Simulation summary

compound	symmetry	functional	difference between the lowest direct and fundamental band gaps (E_dir − Eg) in DD-r2SCANH [eV]
tetragonal Cu2BeO2	I41/acd	DD-r2SCANH with spin-orbit coupling	0.13
LaCuS2	P21/c	DD-r2SCANH with spin-orbit coupling	0.00